At the r2SCAN+DMFT at 600 K with a fixed double counting, paramagnetic, from the conductivity under 0.5 eV level, XA-type AlFe2Ni (double counting: fixed, bands: r2scan, kelvin: 600, wavelength: 5000) shows a DMFT plasma frequency from the optical conductivity below 0.5 eV of 3.56 eV.
At the r2SCAN+DMFT at 600 K with a fixed double counting, paramagnetic, from the conductivity under 0.5 eV level, orthorhombic FeMn3 (Immm, No. 71) (double counting: fixed, bands: r2scan, kelvin: 600, wavelength: 5000) shows a DMFT plasma frequency from the optical conductivity below 0.5 eV of 5.20 eV.
At the r2SCAN+DMFT at 600 K with no U on the anions and a fixed double counting, paramagnetic, from the conductivity under 0.5 eV level, filled skutterudite As12Fe4La (Im-3, No. 204) shows a DMFT plasma frequency from the optical conductivity below 0.5 eV of 2.07 eV.